DFT results

Calculations on Gd₃Hg₄Ge (I4/mcm, tetragonal) with PBE+U yield a conventional cell volume of 811.8 Å³ and a number of formula units Z of 4.
With BEEF-vdW, we obtain for vacancy-ordered double perovskite cesium hexaiodotellurate(IV) a unit cell volume (36 atoms) of 1838 Å³.